DFT results

r2SCAN+rVV10 gives C12H8Br2MnN4 (#58) a principal EFG component V_zz at the Mn site of -3.96 ×10²¹ V/m², an EFG asymmetry parameter η at the Mn site of 0.06, an unsigned quadrupole coupling constant (QCC) of Mn of 31.6 MHz, a highest NQR transition frequency for Mn of 9.47 MHz, a principal EFG component V_zz at the Br site of -11.2 ×10²¹ V/m² and an EFG asymmetry parameter η at the Br site of 0.04. DFT-r2SCAN predicts that Hg2InLi2 (#127) has a principal EFG component V_zz at the Li site of 0.05 ×10²¹ V/m², an EFG asymmetry parameter η at the Li site of 0.29, an unsigned quadrupole coupling constant (QCC) of Li of 0.051 MHz, a highest NQR transition frequency for Li of 0.026 MHz, a principal EFG component V_zz at the In site of 4.95 ×10²¹ V/m² and an EFG asymmetry parameter η at the In site of 0.00. DFT-r2SCAN predicts that La2Pd15Au2 (R-3m) has a principal EFG component V_zz at the La site of 4.60 ×10²¹ V/m², an EFG asymmetry parameter η at the La site of 0.00, an unsigned quadrupole coupling constant (QCC) of La of 22.9 MHz and a highest NQR transition frequency for La of 4.91 MHz. DFT-r2SCAN predicts that tungsten mononitride (WN) (#62) has a principal EFG component V_zz at the W site of 3.95 ×10²¹ V/m², an EFG asymmetry parameter η at the W site of 0.91, a principal EFG component V_zz at the N site of 1.00 ×10²¹ V/m², an EFG asymmetry parameter η at the N site of 0.32, an unsigned quadrupole coupling constant (QCC) of N of 0.494 MHz and a highest NQR transition frequency for N of 0.410 MHz. DFT-r2SCAN gives EuFeH6Na (#216) a principal EFG component V_zz at the Na site of 0.198 ×10²¹ V/m², an EFG asymmetry parameter η at the Na site of 0.00, an unsigned quadrupole coupling constant (QCC) of Na of 0.499 MHz, a highest NQR transition frequency for Na of 0.250 MHz, a principal EFG component V_zz at the Eu site of 4.89 ×10²¹ V/m² and an EFG asymmetry parameter η at the Eu site of 0.00. DFT-r2SCAN gives Au2CaSr2 (#127) a principal EFG component V_zz at the Sr site of -3.51 ×10²¹ V/m², an EFG asymmetry parameter η at the Sr site of 0.66, an unsigned quadrupole coupling constant (QCC) of Sr of 25.9 MHz, a highest NQR transition frequency for Sr of 4.16 MHz, a principal EFG component V_zz at the Ca site of 1.41 ×10²¹ V/m² and an EFG asymmetry parameter η at the Ca site of 0.00. r2SCAN+rVV10 predicts that C4H10N8O6Sr (#2) has a principal EFG component V_zz at the Sr site of 5.02 ×10²¹ V/m², an EFG asymmetry parameter η at the Sr site of 0.88, an unsigned quadrupole coupling constant (QCC) of Sr of 37.0 MHz and a highest NQR transition frequency for Sr of 5.77 MHz. DFT-r2SCAN gives N6YZr5 (#12) a principal EFG component V_zz at the Y site of -0.69 ×10²¹ V/m² and an EFG asymmetry parameter η at the Y site of 0.36. r2SCAN+rVV10 predicts that C28H36N2O4S2 (#2) has a principal EFG component V_zz at the N site of -6.69 ×10²¹ V/m², an EFG asymmetry parameter η at the N site of 0.07, an unsigned quadrupole coupling constant (QCC) of N of 3.31 MHz, a highest NQR transition frequency for N of 2.54 MHz, a principal EFG component V_zz at the S site of 17.6 ×10²¹ V/m² and an EFG asymmetry parameter η at the S site of 0.37. DFT-r2SCAN predicts that Ir2InGa (P4/mmm) has a principal EFG component V_zz at the In site of -5.07 ×10²¹ V/m², an EFG asymmetry parameter η at the In site of 0.00, an unsigned quadrupole coupling constant (QCC) of In of 94.6 MHz, a highest NQR transition frequency for In of 15.8 MHz, a principal EFG component V_zz at the Ga site of -1.67 ×10²¹ V/m² and an EFG asymmetry parameter η at the Ga site of 0.00. DFT-r2SCAN gives Cu2In2NiRhZr2 (#115) a principal EFG component V_zz at the Zr site of -1.52 ×10²¹ V/m², an EFG asymmetry parameter η at the Zr site of 0.91, an unsigned quadrupole coupling constant (QCC) of Zr of 6.48 MHz, a highest NQR transition frequency for Zr of 1.74 MHz, a principal EFG component V_zz at the Ni site of -0.02 ×10²¹ V/m² and a principal EFG component V_zz at the Rh site of 0.47 ×10²¹ V/m². DFT-r2SCAN gives NOZr6 (#163) a principal EFG component V_zz at the Zr site of -6.69 ×10²¹ V/m², an EFG asymmetry parameter η at the Zr site of 0.28, an unsigned quadrupole coupling constant (QCC) of Zr of 28.5 MHz, a highest NQR transition frequency for Zr of 8.41 MHz, a principal EFG component V_zz at the O site of -0.16 ×10²¹ V/m² and an EFG asymmetry parameter η at the O site of 0.00. DFT-r2SCAN predicts that Sr7Y6SF30 (R-3) has a principal EFG component V_zz at the Y site of 5.65 ×10²¹ V/m², an EFG asymmetry parameter η at the Y site of 0.26, a principal EFG component V_zz at the S site of 1.26 ×10²¹ V/m², an EFG asymmetry parameter η at the S site of 0.00, an unsigned quadrupole coupling constant (QCC) of S of 2.12 MHz and a highest NQR transition frequency for S of 1.06 MHz. r2SCAN+U predicts that Ag4FeF8 (C2/m) has a principal EFG component V_zz at the Fe site of 3.55 ×10²¹ V/m² and an EFG asymmetry parameter η at the Fe site of 0.11. DFT-r2SCAN gives Ba2Pd2Pt (#71) a principal EFG component V_zz at the Ba site of -7.80 ×10²¹ V/m², an EFG asymmetry parameter η at the Ba site of 0.55, an unsigned quadrupole coupling constant (QCC) of Ba of 44.5 MHz, a highest NQR transition frequency for Ba of 23.4 MHz, a principal EFG component V_zz at the Pd site of 14.1 ×10²¹ V/m² and an EFG asymmetry parameter η at the Pd site of 0.37. r2SCAN+rVV10 gives Fr3InAs2 (Ibam) a principal EFG component V_zz at the In site of -1.75 ×10²¹ V/m², an EFG asymmetry parameter η at the In site of 0.50, an unsigned quadrupole coupling constant (QCC) of In of 32.7 MHz, a highest NQR transition frequency for In of 5.34 MHz, a principal EFG component V_zz at the As site of -16.0 ×10²¹ V/m² and an EFG asymmetry parameter η at the As site of 0.23. DFT-r2SCAN gives Ni4ZnGa (C2/m) a principal EFG component V_zz at the Zn site of 2.46 ×10²¹ V/m², an EFG asymmetry parameter η at the Zn site of 0.26, an unsigned quadrupole coupling constant (QCC) of Zn of 7.25 MHz, a highest NQR transition frequency for Zn of 2.15 MHz, a principal EFG component V_zz at the Ga site of 4.13 ×10²¹ V/m² and an EFG asymmetry parameter η at the Ga site of 0.31. r2SCAN+rVV10 gives BeCd3Te4 (#121) a principal EFG component V_zz at the Be site of 0.00 ×10²¹ V/m², a principal EFG component V_zz at the Te site of 2.31 ×10²¹ V/m² and an EFG asymmetry parameter η at the Te site of 0.93. DFT-r2SCAN predicts that Al2Ir2NiTi2V (#115) has a principal EFG component V_zz at the Ti site of -0.30 ×10²¹ V/m², an EFG asymmetry parameter η at the Ti site of 0.38, an unsigned quadrupole coupling constant (QCC) of Ti of 1.80 MHz, a highest NQR transition frequency for Ti of 0.379 MHz, a principal EFG component V_zz at the V site of 0.38 ×10²¹ V/m² and an EFG asymmetry parameter η at the V site of 0.09. DFT-r2SCAN gives Fe14GaZn (#65) a principal EFG component V_zz at the Zn site of 3.19 ×10²¹ V/m², an EFG asymmetry parameter η at the Zn site of 0.16, an unsigned quadrupole coupling constant (QCC) of Zn of 9.41 MHz, a highest NQR transition frequency for Zn of 2.81 MHz, a principal EFG component V_zz at the Ga site of 2.30 ×10²¹ V/m² and an EFG asymmetry parameter η at the Ga site of 0.58. r2SCAN+rVV10 gives Rb3NaAu2Sb2 (Pm) a principal EFG component V_zz at the Na site of 0.159 ×10²¹ V/m², an EFG asymmetry parameter η at the Na site of 0.76, an unsigned quadrupole coupling constant (QCC) of Na of 0.400 MHz and a highest NQR transition frequency for Na of 0.219 MHz. DFT-r2SCAN predicts that CuO6ScTe (#102) has a principal EFG component V_zz at the Cu site of 0.78 ×10²¹ V/m², an EFG asymmetry parameter η at the Cu site of 0.38, an unsigned quadrupole coupling constant (QCC) of Cu of 4.15 MHz, a highest NQR transition frequency for Cu of 2.12 MHz, a principal EFG component V_zz at the Sc site of 2.14 ×10²¹ V/m² and an EFG asymmetry parameter η at the Sc site of 0.53. DFT-r2SCAN gives CuYZn2 (#63) a principal EFG component V_zz at the Y site of 3.45 ×10²¹ V/m², an EFG asymmetry parameter η at the Y site of 0.77, a principal EFG component V_zz at the Cu site of 5.14 ×10²¹ V/m², an EFG asymmetry parameter η at the Cu site of 0.19, an unsigned quadrupole coupling constant (QCC) of Cu of 27.3 MHz and a highest NQR transition frequency for Cu of 13.8 MHz. r2SCAN+U gives Na2Mn2Fe(PO4)3 (C2) a principal EFG component V_zz at the Fe site of -4.12 ×10²¹ V/m² and an EFG asymmetry parameter η at the Fe site of 0.13. DFT-r2SCAN gives BaK4O18V6 (#161) a principal EFG component V_zz at the Ba site of 9.09 ×10²¹ V/m², an EFG asymmetry parameter η at the Ba site of 0.00, an unsigned quadrupole coupling constant (QCC) of Ba of 51.9 MHz and a highest NQR transition frequency for Ba of 25.9 MHz. r2SCAN+rVV10 gives Ba7SbS5 (Cmcm) a principal EFG component V_zz at the Sb site of -13.5 ×10²¹ V/m², an EFG asymmetry parameter η at the Sb site of 0.41, an unsigned quadrupole coupling constant (QCC) of Sb of 178 MHz and a highest NQR transition frequency for Sb of 51.7 MHz. DFT-r2SCAN gives Li10O10PbSi2 (#12) a principal EFG component V_zz at the Pb site of -46.4 ×10²¹ V/m² and an EFG asymmetry parameter η at the Pb site of 0.53. DFT-r2SCAN gives Ag6LaZn2 (#123) a principal EFG component V_zz at the La site of 2.02 ×10²¹ V/m², an EFG asymmetry parameter η at the La site of 0.00, an unsigned quadrupole coupling constant (QCC) of La of 10.1 MHz, a highest NQR transition frequency for La of 2.16 MHz, a principal EFG component V_zz at the Zn site of -1.93 ×10²¹ V/m² and an EFG asymmetry parameter η at the Zn site of 0.00. DFT-r2SCAN predicts that MgScRhO4 (Imma) has a principal EFG component V_zz at the Mg site of 1.04 ×10²¹ V/m², an EFG asymmetry parameter η at the Mg site of 0.98, an unsigned quadrupole coupling constant (QCC) of Mg of 5.00 MHz, a highest NQR transition frequency for Mg of 1.33 MHz, a principal EFG component V_zz at the Sc site of -1.65 ×10²¹ V/m² and an EFG asymmetry parameter η at the Sc site of 0.99. DFT-r2SCAN predicts that As3GeMn4 (#25) has a principal EFG component V_zz at the Ge site of 1.74 ×10²¹ V/m², an EFG asymmetry parameter η at the Ge site of 0.13, an unsigned quadrupole coupling constant (QCC) of Ge of 8.26 MHz and a highest NQR transition frequency for Ge of 1.38 MHz. r2SCAN+rVV10 gives CoAu2(CN)8·8H2O (P-1) a principal EFG component V_zz at the Co site of -16.4 ×10²¹ V/m², an EFG asymmetry parameter η at the Co site of 0.20, an unsigned quadrupole coupling constant (QCC) of Co of 166 MHz and a highest NQR transition frequency for Co of 35.5 MHz. DFT-r2SCAN gives CdF8Na2Tl (#47) a principal EFG component V_zz at the Cd site of -2.71 ×10²¹ V/m² and an EFG asymmetry parameter η at the Cd site of 0.77.